At the r2SCAN+rVV10 level, Rb3LuF6 (C2/c) (no spin) shows an enthalpy of formation of -3.6 eV/atom. According to r2SCAN+rVV10, Ba2(CN2)BrCl (Cm) has an enthalpy of formation of -1.8 eV/atom. At the r2SCAN meta-GGA level, CrSi2-type Sn₂Hf shows an enthalpy of formation of -0.3 eV/atom. At the r2SCAN meta-GGA level, InBa₃N (Pm3̄m) shows an enthalpy of formation of -0.5 eV/atom. At the PET-OMat-S (machine-learned potential) level, H₄CrNBr₃ (P6₃) shows an enthalpy of formation of -0.7 eV/atom. According to r2SCAN meta-GGA, Al₂Pt₄La₃ (C2/m) has an enthalpy of formation of -1.2 eV/atom. According to SOGGA11, Pb₁₀SSeTe₈ (C2/m) (remark: doubtful: it includes the strain energy of another functional's geometry) has an enthalpy of formation of -0.5 eV/atom. At the r2SCAN meta-GGA level, HfNpU₂N₄ (P2/m) shows an enthalpy of formation of -1.7 eV/atom. At the r2SCAN meta-GGA level, SnNb₂O₆ (tin niobate) (R3) shows an enthalpy of formation of -2.6 eV/atom. According to DFT-LDA, BaSrTl4O4 (P2/m) (remark: doubtful: it includes the strain energy of another functional's geometry) has an enthalpy of formation of -1.6 eV/atom. According to HSE06 hybrid DFT, TiLa₂O₅ (Cmcm) has an enthalpy of formation of -3.5 eV/atom. At the r2SCAN+rVV10 level, Tl₃Li₂Br₅ (Immm) shows an enthalpy of formation of -1.3 eV/atom.